First-principles data

Compound; Symmetry; Functional; Result
NiCu; P-6m2, #187; r2SCAN; "unit cell volume 21.80 Å³; number of formula units Z 1; volume per atom 10.90 Å³"
AlFeY3S7; P6_3, #173; r2SCAN; "volume of the conventional unit cell 492.7 Å³; number of formula units Z 2; volume per atom 20.53 Å³"
NiNb; P4/mmm, #123; LDA; "conventional cell volume 26.85 Å³; number of atoms in the cell 2"
Ag3CuNi2; Amm2, #38; PBEsol; "volume of the unit cell 164.2 Å³; number of atoms in the cell 12"